| crystal | symmetry | theory | result |
|---|---|---|---|
| chalcopyrite copper aluminium ditelluride | - | optB86b-vdW+U | volume of the conventional unit cell (Z = 4) 443.2 Å³; volume per atom 27.70 Å³ |
| tetragonal NaSr2SbO | P4/mmm | r2SCAN meta-GGA | unit cell volume (5 atoms) 123.2 Å³ |
| Sr3Y2MoO9 | P-3m1 | r2SCAN meta-GGA | unit cell volume (15 atoms) 223.8 Å³; volume per atom 14.92 Å³ |
| RhPdNi2Si2 | P4mm | BEEF-vdW | unit cell volume (Z = 1) 76.28 Å³; volume per atom 12.71 Å³ |
| trigonal CaYLi2Sn2 | P-3m1 | DFT (PBEsol) | unit-cell volume (6 atoms) 141.2 Å³ |
| monoclinic Ti3Zr2N5 | C2/m | DFT (PBE) | unit cell volume 215.6 Å³; number of formula units Z 2 |
| cubic Sc4Ru7Ge6 | Im-3m | r2SCAN meta-GGA | unit cell volume (34 atoms) 533.5 Å³ |
| SnAl2GeP4 | Fmm2 | DFT (PBEsol) | cell volume V 662.0 Å³; number of atoms in the cell 32 |
| PbCaSn2O6 | I-42m | DFT (PBE) | cell volume (Z = 2) 269.8 Å³ |
| orthorhombic strontium pyrotantalate | Cmcm | DFT (PBEsol) | cell volume V 610.8 Å³; number of atoms in the cell 44 |
| tetragonal LaRuSi | P4/nmm | r2SCAN meta-GGA | cell volume V (Z = 2) 129.7 Å³ |
| trigonal InGaAs2 | P3m1 | DFT (PBEsol) | volume of the conventional unit cell (4 atoms) 101.6 Å³ |
| La3Th2Ti2N8 | C2/m | r2SCAN meta-GGA | volume of the conventional unit cell 925.8 Å³; number of atoms in the cell 60 |
| trigonal TiVS2 | P-3m1 | r2SCAN meta-GGA | volume of the conventional unit cell 56.30 Å³; number of atoms in the cell 4 |
| monoclinic Au3Ag2In2Sn3 | C2/m | PET-OMat-S (machine-learned potential) | volume of the conventional unit cell (20 atoms) 481.2 Å³; volume per atom 24.06 Å³ |
| triclinic Ga4TeSeS2 | P1 | rev-vdW-DF2 | unit cell volume 400.4 Å³; number of atoms in the cell 16 |